With optB88-vdW, we obtain for the (11-20) Sr2CN2F2 surface [P-3m1] (d_slab = 4.0 Å) (remark: doubtful: it includes the strain energy of another functional's geometry) a surface energy of 0.7 J m-2.
Calculations on the (111) Sn3BaS4 surface [Pm] with r²SCAN yield a surface energy of 0.3 J m-2.
Calculations on the (0001) ZnRh3Sc2 surface [P-3m1] with r²SCAN yield a surface energy of 2.1 J m-2.
With r²SCAN, we obtain for the (001) TaMnO4 surface [P-1] a surface energy of 0.8 J m-2.
With GGA-PBEsol, we obtain for the (110) VTi3 surface [Cmcm] (d_slab = 10.8 Å) a surface energy of 2.2 J m-2.
With r²SCAN, we obtain for a (101)-oriented surface of manganese bismuth selenide (Bi2MnSe4) [C2/m] a surface energy of 0.3 J m-2.
Calculations on a (021)-oriented surface of koutekite (Cu5As2) with r²SCAN yield a surface energy of 0.7 J m-2.
With r²SCAN, we obtain for the (101) surface of CaGdTiTaO7 [Imma] a surface energy of 1.3 J m-2.
Calculations on the (40-1) Zr2SeS3 surface [C2/m] (outermost layer Se, subsurface S, Zr and S) with r²SCAN+rVV10 yield a surface energy of 0.3 J m-2.
With r²SCAN, we obtain for the (100) BeZnSi2N4 surface [Pc] a surface energy of 2.3 J m-2.
Calculations on the (001) orthorhombic sodium tantalum oxide surface [Pnma] with r²SCAN yield a surface energy of 1.2 J m-2.
Calculations on the (0001) AlPt2O2 surface [P-3m1] with r²SCAN yield a surface energy of 1.0 J m-2.